First-principles data

At the r2SCAN level, orthorhombic intermetallic Ca$_3$In$_2$Ga (Cmmm) shows a cell volume V of 323.5 Å³ and a number of atoms in the cell of 12.